* Mg₃Y₂Au₄ (space group P-3m1): PET-OMAD-S (machine-learned potential) unit cell volume (9 atoms) 183.1 Å³
* BaPd3As2 (space group C2/m): r²SCAN unit cell volume 487.0 Å³, number of atoms in the cell 24